BaGe2MgZn2 (P-3m1, No. 164) by r²SCAN => electronic DOS at the Fermi energy 0.16 per eV per atom
AuHf4S8 (F-43m, No. 216) by r²SCAN => electronic DOS at the Fermi energy 0.28 per eV per atom
MgPdAs (P4/nmm) by r²SCAN => electronic DOS at the Fermi energy 0.46 per eV per atom
CuPd3Sn4Sr2 (P-4m2, No. 115) by r²SCAN => electronic DOS at the Fermi energy 0.44 per eV per atom
Ge4Ni6Sr (P-6m2, No. 187) by r²SCAN => electronic DOS at the Fermi energy 0.49 per eV per atom
Pd4Sb (P-1, No. 2) by r²SCAN => electronic DOS at the Fermi energy 0.46 per eV per atom
MnRu5Sc4 (P4/mmm, No. 123) by r²SCAN => electronic DOS at the Fermi energy 0.60 per eV per atom
Cu4InPd7 (P-1, No. 2) by r²SCAN => electronic DOS at the Fermi energy 0.38 per eV per atom
Pd5SnTe (P4/mmm, No. 123) by r²SCAN => electronic DOS at the Fermi energy 0.63 per eV per atom
Ag3Zn4 (Immm, No. 71) by r²SCAN => electronic DOS at the Fermi energy 0.22 per eV per atom
Ag2Br8KRu (P-1, No. 2) by r2SCAN+rVV10 => electronic DOS at the Fermi energy 0.48 per eV per atom
RuSc5Zn4 (P4/mmm, No. 123) by r²SCAN => electronic DOS at the Fermi energy 0.63 per eV per atom
As3Ir4La2Sb (P-4m2, No. 115) by r²SCAN => electronic DOS at the Fermi energy 0.44 per eV per atom
Ca2NiSn8 (P4/mmm) by r²SCAN => electronic DOS at the Fermi energy 0.36 per eV per atom
GaInMg2Pd2 (Pmc2_1, No. 26) by r²SCAN => electronic DOS at the Fermi energy 0.33 per eV per atom
Cu5Ge2Mn (P4/mmm, No. 123) by r²SCAN => electronic DOS at the Fermi energy 0.29 per eV per atom
Al2Au6Ti (Fmmm, No. 69) by r²SCAN => electronic DOS at the Fermi energy 0.24 per eV per atom
Au4MnZn5 (P4/mmm, No. 123) by r²SCAN => electronic DOS at the Fermi energy 0.23 per eV per atom
AgGaZn6 (R-3, No. 148) by r²SCAN => electronic DOS at the Fermi energy 0.25 per eV per atom
Ba3Ga4Zn2 (P-6m2, No. 187) by r²SCAN => electronic DOS at the Fermi energy 0.45 per eV per atom
CrPV (P-62m, No. 189) by r²SCAN => electronic DOS at the Fermi energy 0.72 per eV per atom
MgIrPtIn (F-43m) by r²SCAN => electronic DOS at the Fermi energy 0.47 per eV per atom
Mn2Pd3Pt3 (Pmmm, No. 47) by r²SCAN => electronic DOS at the Fermi energy 0.87 per eV per atom
Ni2Sn3Y (I4/mmm, No. 139) by r²SCAN => electronic DOS at the Fermi energy 0.47 per eV per atom
Si2Te2Ti5 (Cmce, No. 64) by r²SCAN => electronic DOS at the Fermi energy 0.45 per eV per atom
HfRhTi4 (C2/m, No. 12) by r²SCAN => electronic DOS at the Fermi energy 0.80 per eV per atom
Ga3GeMn4Ni8 (R-3m, No. 166) by r²SCAN => electronic DOS at the Fermi energy 0.64 per eV per atom
AgCr4MgSe8 (F-43m, No. 216) by r²SCAN => electronic DOS at the Fermi energy 0.40 per eV per atom
Fe4P12Zr (Im-3, No. 204) by r²SCAN => electronic DOS at the Fermi energy 0.071 per eV per atom
hexagonal Fe17Y2 by r²SCAN => electronic DOS at the Fermi energy 0.54 per eV per atom
Zr3Fe2Zn3 (P-62m) by r²SCAN => electronic DOS at the Fermi energy 0.68 per eV per atom
Cu2CoBr5 (Cm) by r2SCAN+U+rVV10 => electronic DOS at the Fermi energy 0.37 per eV per atom